First-principles data

We ran r²SCANh on BaSiSe3 (space group C2/m) and found that its unit-cell volume (20 atoms) is 582.0 Å³. When CaCuBi (space group P6<sub>3</sub>mc) is calculated with MACE-MPA-0 (machine-learned potential), the unit-cell volume (Z = 2) is 143.4 Å³. When Cu<sub>2</sub>NiSn (space group Ama2) is calculated with MACE-MPA-0 (machine-learned potential), the unit cell volume (Z = 4) is 222.1 Å³. We ran r2SCAN on TaO (space group P4/nmm) and found that its conventional cell volume (4 atoms) is 45.94 Å³. When Be<sub>8</sub>Ge<sub>8</sub>P<sub>15</sub>N (space group P1) is calculated with r2SCAN, the unit cell volume (32 atoms) is 538.9 Å³. When BaPbSe<sub>3</sub> (space group C2/m) is calculated with r2SCAN, the volume of the unit cell is 696.1 Å³, the number of atoms in the cell is 20 and the volume per atom is 34.81 Å³. When Nb2W2C3 (space group R3m) is calculated with r2SCAN, the volume of the unit cell (hexagonal axes) is 247.7 Å³, the number of formula units Z is 3 and the volume per atom is 11.80 Å³. When Zr<sub>5</sub>GeSb<sub>3</sub> (space group P6<sub>3</sub>/mcm) is calculated with r2SCAN, the cell volume is 381.6 Å³ and the number of formula units Z is 2. When ZrSnS<sub>3</sub> (space group Pnma) is calculated with SCAN, the cell volume V is 492.4 Å³ and the number of formula units Z is 4. We ran r²SCAN+rVV10 on Ba<sub>3</sub>ZrTi<sub>2</sub>O<sub>9</sub> (space group Cm) and found that its unit-cell volume is 399.6 Å³, its number of atoms in the cell is 30 and its volume per atom is 13.32 Å³. When NdPdGe<sub>2</sub> (space group Cmcm) is calculated with PBEsol, the cell volume is 319.3 Å³ and the number of formula units Z is 4. When NbW<sub>2</sub>Mo (space group Fm-3m) is calculated with MACE-MPA-0 (machine-learned potential), the unit cell volume is 262.5 Å³ and the number of atoms in the cell is 16. We ran PBEsol on Sc<sub>2</sub>ZnCoGa<sub>4</sub> (space group Amm2) and found that its unit cell volume (16 atoms) is 252.0 Å³. When TaNi<sub>3</sub> (space group Fmmm) is calculated with HISS, the unit-cell volume (16 atoms) is 188.5 Å³. We ran PBEsol0+SOC on K2AgIrH6 (space group P-3m1) and found that its conventional cell volume (Z = 1) is 149.1 Å³. When dhcp Co is calculated with MACE-MPA-0 (machine-learned potential), the unit cell volume is 43.55 Å³ and the number of atoms in the cell is 4.